{"formula": "trigonal samarium oxysulfide (Sm2O2S)", "sg": "#164", "xc": "DFT-r2SCAN", "distance to the next valence band [eV]": 0.00}
{"formula": "monoclinic LiYO2", "sg": "#14", "case": "conduction electrons", "xc": "r²SCAN+SOC", "Seebeck coefficient at 900 K (doping 1e+18 per cm³) [μV/K]": -549, "Seebeck coefficient at 900 K (doping 1e+19 per cm³) [μV/K]": -352, "Seebeck coefficient at 900 K (doping 1e+20 per cm³) [μV/K]": -168}
{"formula": "Sr5Zn", "sg": "C2/m", "xc": "DFT-r2SCAN", "site moments (Zn) [μB]": -0.05}
{"formula": "monoclinic trirubidium hydrogen diselenate (Rb3HSe2O8)", "sg": "#15", "case": "conduction electrons", "xc": "r²SCAN+SOC", "Seebeck coefficient at 300 K (doping 1e+18 per cm³) [μV/K]": -421, "Seebeck coefficient at 300 K (doping 1e+19 per cm³) [μV/K]": -229, "Seebeck coefficient at 300 K (doping 1e+20 per cm³) [μV/K]": -78}